{"compound": "amorphous Si-N-O (40 at.% N and 20 at.% O, balance Si)", "system": "holes trapped by the film itself, site-averaged", "method": "HSE06", "remark": "this method failed its lab check in oxides; a learned potential made the glass; often metastable", "(+2/+1) thermodynamic transition level below the conduction band edge [eV]": 5.18}
{"compound": "Tm4O4(BO3)Cl", "space_group": "P21/c", "system": "N on O's site, site 4e at 0.27 0.11 0.96", "method": "DD-RSH-CAM", "remark": "4f levels left out", "(+3/+2) thermodynamic transition level below the conduction band edge [eV]": 7.81, "(+2/+1) thermodynamic transition level above the valence band edge [eV]": 2.23, "(+2/+1) thermodynamic transition level below the conduction band edge [eV]": 5.85, "(+1/0) thermodynamic transition level above the valence band edge [eV]": 2.53, "(+1/0) thermodynamic transition level below the conduction band edge [eV]": 5.55}
{"compound": "GaAlSb2", "space_group": "I-42d", "system": "Sb on Ga's site", "method": "DD-RSH-CAM", "(+2/+1) thermodynamic transition level below the conduction band edge [eV]": 0.98, "(+1/0) thermodynamic transition level above the valence band edge [eV]": 0.88}
{"compound": "o-zirconium(IV) nitride", "system": "Li interstitial (Li_i)", "method": "r2SCAN with HSE06 band edges", "(+1/0) thermodynamic transition level below the conduction band edge [eV]": 0.01}
{"compound": "rutile tin dioxide", "space_group": "P42/mnm", "system": "Br at the O position (Br_O)", "method": "DD-RSH-CAM", "remark": "further charges may be stable", "(+1/0) thermodynamic transition level below the conduction band edge [eV]": 0.03}
{"compound": "BaTiF6", "space_group": "R-3m", "system": "O on F's site", "method": "r2SCAN with HSE06 band edges", "(+3/+2) thermodynamic transition level below the conduction band edge [eV]": 6.44, "(+2/+1) thermodynamic transition level above the valence band edge [eV]": 1.41, "(+2/+1) thermodynamic transition level below the conduction band edge [eV]": 5.30, "(+1/0) thermodynamic transition level above the valence band edge [eV]": 1.84, "(+1/0) thermodynamic transition level below the conduction band edge [eV]": 4.87}
{"compound": "BaCl2·H2O", "space_group": "Pnma", "system": "O self-interstitial (O_i)", "method": "r2SCAN with HSE06 band edges", "(+2/+1) thermodynamic transition level below the conduction band edge [eV]": 6.52, "(+1/0) thermodynamic transition level above the valence band edge [eV]": 0.98, "(+1/0) thermodynamic transition level below the conduction band edge [eV]": 5.63, "(0/-2) thermodynamic transition level above the valence band edge [eV]": 2.73, "(0/-2) thermodynamic transition level below the conduction band edge [eV]": 3.89}
{"compound": "baryte (barium sulfate)", "system": "N at the O position (N_O), multiplicity 4, Wyckoff letter c, fractional position 0.41, 0.25, 0.89", "method": "r2SCAN with HSE06 band edges", "(+3/+2) thermodynamic transition level below the conduction band edge [eV]": 7.96, "(+2/+1) thermodynamic transition level above the valence band edge [eV]": 1.13, "(+2/+1) thermodynamic transition level below the conduction band edge [eV]": 6.99, "(+1/0) thermodynamic transition level above the valence band edge [eV]": 1.72, "(+1/0) thermodynamic transition level below the conduction band edge [eV]": 6.39}
{"compound": "InGa2N3", "space_group": "Cmc21", "system": "N self-interstitial (N_i)", "method": "r2SCAN with HSE06 band edges", "remark": "further charges may be stable", "(+3/+2) thermodynamic transition level below the conduction band edge [eV]": 2.13, "(+2/+1) thermodynamic transition level below the conduction band edge [eV]": 1.73, "(+1/0) thermodynamic transition level above the valence band edge [eV]": 1.73, "(+1/0) thermodynamic transition level below the conduction band edge [eV]": 0.44}
{"compound": "zirconium molybdate", "space_group": "C2/m", "system": "O self-interstitial (O_i)", "method": "r2SCAN+rVV10 with HSE06 band edges", "(+4/+3) thermodynamic transition level below the conduction band edge [eV]": 3.90, "(+3/+2) thermodynamic transition level below the conduction band edge [eV]": 3.58, "(+2/+1) thermodynamic transition level above the valence band edge [eV]": 0.96, "(+2/+1) thermodynamic transition level below the conduction band edge [eV]": 3.33}
{"compound": "Ba4O3", "space_group": "P-43m", "system": "C at the O position (C_O)", "method": "r2SCAN+rVV10 with HSE06 band edges", "(0/-1) thermodynamic transition level below the conduction band edge [eV]": 0.41}
{"compound": "α-Si3N4", "space_group": "P31c", "system": "V on Si's site, site 6c at 0.08 0.51 0", "method": "DD-RSH-CAM", "(+1/0) thermodynamic transition level below the conduction band edge [eV]": 6.21, "(0/-1) thermodynamic transition level above the valence band edge [eV]": 3.08, "(0/-1) thermodynamic transition level below the conduction band edge [eV]": 4.22, "(-1/-2) thermodynamic transition level above the valence band edge [eV]": 5.98}